First-principles data

According to r²SCAN+U, CsFe(SeO₃)(SeO₄) (R32) has a unit cell volume (hexagonal axes) of 1135 Å³ and a number of atoms in the cell of 66.
According to r²SCAN+rVV10, KBiGeS₃ (P2₁/m) has a unit cell volume of 327.1 Å³ and a number of atoms in the cell of 12.
At the r²SCAN level, orthorhombic calcium titanium trioxide shows a unit cell volume of 222.8 Å³ and a number of formula units Z of 4.
At the r²SCAN+U level, GaCrF4 (C2/c) shows a unit cell volume of 321.8 Å³ and a number of atoms in the cell of 24.
According to HSE06, ZnIn₃PTe₄ (P1) has a unit cell volume of 290.0 Å³ and a number of formula units Z of 1.
According to r²SCAN+U, RbNa₂CrF₈ (P-1) has a unit cell volume of 169.8 Å³ and a number of atoms in the cell of 12.
According to PBEsol, CrWF6 (R-3) (remark: doubtful) has a unit cell volume (hexagonal axes) of 326.3 Å³ and a number of formula units Z of 3.
According to mBEEF, ZrTe (zirconium monotelluride) (P4/nmm) (remark: doubtful: it relaxed to a cell whose proportions differ from the given one's by over 8%) has a unit cell volume of 111.7 Å³ and a number of formula units Z of 2.
At the r²SCAN level, Ba₂Al₃InO₈ (P3) shows a unit cell volume of 222.5 Å³ and a number of formula units Z of 1.
According to r²SCAN, Hf₅Rh₃ (P6₃/mcm) has a unit cell volume of 299.0 Å³, a number of formula units Z of 2 and a volume per atom of 18.69 Å³.
At the SOGGA11 level, Ni₄CuSn₂Sb (I4/mmm) shows a unit cell volume (16 atoms) of 285.0 Å³.
According to HSE06+D3, SnO (tin(II) oxide) (P4/ncc) has a unit cell volume (Z = 20) of 757.2 Å³.
At the r²SCAN level, TlBaLaCuO₅ (P4/nmm) shows a unit cell volume of 264.1 Å³ and a number of atoms in the cell of 18.
At the r²SCAN level, Cs3Na2Br5 (Cmmm) shows a unit cell volume of 783.0 Å³ and a number of formula units Z of 2.
At the r²SCAN+U level, γ-lithium iron dioxide (I4₁/amd) shows a unit cell volume (16 atoms) of 143.2 Å³ and a volume per atom of 8.950 Å³.
According to SevenNet-l3i5 (machine-learned potential), Ti₄Ru₅Al (P4/mmm) has a unit cell volume (10 atoms) of 144.6 Å³.